First-principles data

TlGeI3 (Cmcm, orthorhombic) by r²SCAN → unit cell volume 745.1 Å³, number of formula units Z 4, volume per atom 37.26 Å³
Tl2HgPdF6 (Fm-3m) by r²SCAN → volume of the conventional unit cell (Z = 4) 688.8 Å³, volume per atom 17.22 Å³
ScZrTaV (Pmm2) by MACE-MPA-0 (machine-learned potential) → cell volume V 75.82 Å³, number of atoms in the cell 4, volume per atom 18.95 Å³
Al2PBi (R3m) by GGA-PBEsol → cell volume (hexagonal axes, Z = 3) 307.9 Å³, volume per atom 25.66 Å³
GaIn3O6 (Cm) by MACE-MPA-0 (machine-learned potential) → cell volume 259.4 Å³, number of atoms in the cell 20, volume per atom 12.97 Å³
HfPtNiCu (F-43m, cubic) by GGA-PBEsol → volume of the unit cell (Z = 4) 230.7 Å³
NaLi3PtO4 (P1, triclinic) by r²SCAN → unit-cell volume (18 atoms) 199.0 Å³
BaEu2V2O8 (R-3m, rhombohedral) by r²SCAN → volume of the unit cell (hexagonal axes, Z = 3) 553.0 Å³, volume per atom 14.18 Å³
In3B2PAs4 (Imm2, orthorhombic) by r²SCAN → volume of the unit cell (Z = 2) 427.5 Å³
Cu2Sb-type dimanganese antimonide by r²SCAN → cell volume (6 atoms) 113.6 Å³, volume per atom 18.93 Å³
K5Sr2As3 (I4/mmm, tetragonal) by MACE-MPA-0 (machine-learned potential) → volume of the conventional unit cell 717.0 Å³, number of atoms in the cell 20
CsNaPtAs2 (Cmcm, orthorhombic) by r2SCAN+rVV10 → cell volume V 532.0 Å³, number of formula units Z 4
Zn4As2IBr (I-4, tetragonal) by rev-vdW-DF2 → unit cell volume (16 atoms) 425.0 Å³
MoRuAg (I4mm) by GGA-PBEsol → unit cell volume 92.18 Å³, number of formula units Z 2
H2ZnF4 (C2/m) by r2SCAN+D3(BJ) → cell volume V 125.1 Å³, number of atoms in the cell 14
Tl3NbO4 (Imm2) by r²SCAN → unit cell volume 342.7 Å³, number of formula units Z 2
Pb2Sn2Se3S (I4/mmm, tetragonal) by LDA → volume of the unit cell 416.4 Å³, number of atoms in the cell 16
ZnNi2O4 spinel by LDA → conventional cell volume (Z = 8) 525.0 Å³
CuNiSe2 (P3m1, trigonal) by r²SCAN → unit cell volume 221.7 Å³, number of atoms in the cell 12
SrTiO2Se (Pmm2, orthorhombic) by vdW-DF-cx → cell volume 87.41 Å³, number of atoms in the cell 5
La3Au2 (P4/mbm, tetragonal) by r²SCAN → unit cell volume 292.6 Å³, number of formula units Z 2
BaZnAsF (P4/nmm) by r²SCAN → unit cell volume (8 atoms) 171.4 Å³
CuAl (Pmmn, orthorhombic) by GGA-PBEsol → unit cell volume (4 atoms) 52.71 Å³
Nb2CAs MAX phase by HSE06+D3 → cell volume 108.6 Å³, number of formula units Z 2
Cu2ZnGeSe4 (I-4) by SG4 → unit cell volume 341.9 Å³, number of formula units Z 2
Ge5C3 (I-42m) by rev-vdW-DF2 → conventional cell volume 236.2 Å³, number of formula units Z 2
Tm4Co2Cd3 (P2/m, monoclinic) by r²SCAN → cell volume V (9 atoms) 195.3 Å³
CaAl2TiO6 (R32, rhombohedral) by GGA-PBE → unit cell volume (hexagonal axes, 30 atoms) 298.4 Å³
Sc3Ag2 (P-3m1, trigonal) by GGA-PBEsol → unit-cell volume 109.4 Å³, number of atoms in the cell 5, volume per atom 21.87 Å³
Sr2Ni4Mg3Zn3 (P2/m, monoclinic) by GGA-PBEsol → volume of the conventional unit cell 214.6 Å³, number of formula units Z 1
CuSnAsSb (R3m, rhombohedral) by GGA-PBEsol → volume of the conventional unit cell (hexagonal axes, Z = 3) 307.7 Å³
Ca4GeTe2S3 (C2, monoclinic) by PET-OMAD-S (machine-learned potential) → unit cell volume 512.0 Å³, number of formula units Z 2